Calculated properties

| Formula | Space group | System | Theory | Remark | Result |
|---|---|---|---|---|---|
| monoclinic Zn2Ca3P4 | C2/m | at T = 300 K | r2SCAN meta-GGA | - | a-axis lattice thermal conductivity of a single 100 nm grain 2.4 W m-1 K-1; single-grain lattice thermal conductivity κl (b axis, 100 nm grain) 3.6 W m-1 K-1; grain-interior phonon thermal conductivity parallel to c at 100 nm grain size 2.3 W m-1 K-1 |
| trigonal SnPuInBr6 | P-31c | - | r2SCAN+rVV10 | - | minimum plutonium–bromine bond distance d_min 2.88 Å; minimum tin–bromine bond distance d_min 2.97 Å; minimum indium–bromine bond distance d_min 3.23 Å |
| orthorhombic Cs3OCl | Pnma | free holes | HSE06 + spin-orbit coupling | The holes are so heavy that they may hop rather than move in bands, which the calculation assumes | 600 K Seebeck coefficient when doped to 1e+18 carriers per cubic centimeter 823 μV/K; 600 K Seebeck coefficient when doped to 1e+19 carriers per cubic centimeter 625 μV/K; 600 K Seebeck coefficient when doped to 1e+20 carriers per cubic centimeter 426 μV/K; 600 K Seebeck coefficient when doped to 1e+21 carriers per cubic centimeter 228 μV/K |
| half-Heusler BiNiSc | F-43m | Sn_Bi center | r2SCAN with HSE06 band edges | Its formation energy is below zero at every Fermi level, so either the crystal takes up this defect in bulk, or a competing phase that would limit it isn't listed | (0/−) thermodynamic transition level above the valence band edge 0.01 eV; (0/−) thermodynamic transition level below the conduction band edge 0.25 eV |